Computed values

BaAg₂S₂ [P-3m1, trigonal]; DFT-LDA; unit cell volume: 111.8 Å³; number of formula units Z: 1
WSb₂ [Pnnm, orthorhombic]; DFT (PBEsol); conventional cell volume (6 atoms): 135.4 Å³
HgZn₄S₅ [I-4, tetragonal]; r2SCAN+rVV10; cell volume V: 408.2 Å³; number of formula units Z: 2
VI₂ [P-3m1, trigonal]; PET-OMat-S+D3(BJ) (machine-learned potential); unit-cell volume: 91.78 Å³; number of atoms in the cell: 3
CaV₂O₆ [C2/m, monoclinic]; HSE06 hybrid DFT; volume of the unit cell (18 atoms): 272.6 Å³
BaGa₂TiO₆ [R3m, rhombohedral]; r2SCAN meta-GGA; volume of the unit cell (hexagonal axes, 240 atoms): 2770 Å³
In₃AlSbAs₃ [Pm, monoclinic]; r2SCAN+SOC; cell volume V: 227.9 Å³; number of formula units Z: 1
SnGeSi₈ [Cm, monoclinic]; PET-MAD-S 1.6 (machine-learned potential); cell volume: 433.3 Å³; number of formula units Z: 2; volume per atom: 21.66 Å³
In₇PAs₆ [R3m, rhombohedral]; GFN1-xTB (tight binding); unit cell volume (hexagonal axes, Z = 3): 1171 Å³; volume per atom: 27.88 Å³
PdCo₂Si₆ [P-3m1, trigonal]; MACE-MPA-0 (machine-learned potential); unit cell volume (9 atoms): 126.0 Å³
RuAs₃O₇ [C222₁, orthorhombic]; r2SCAN meta-GGA; conventional cell volume (Z = 4): 572.0 Å³; volume per atom: 13.00 Å³
FePtPdCu [F222, orthorhombic]; DFT (PBEsol); unit cell volume: 212.3 Å³; number of atoms in the cell: 16
Pd₃AgCu₂ [P-3m1, trigonal]; EAM (force field); cell volume V: 85.89 Å³; number of atoms in the cell: 6
PbRhH₂F₈ [C2/m, monoclinic]; r2SCAN+rVV10; unit cell volume (Z = 2): 302.9 Å³
GaAlAs₂ [P3m1, trigonal]; PET-OMat-S (machine-learned potential); cell volume (12 atoms): 284.0 Å³
Li₂Sr₂AsP [P-6m2, hexagonal]; r2SCAN meta-GGA; unit cell volume: 137.9 Å³; number of formula units Z: 1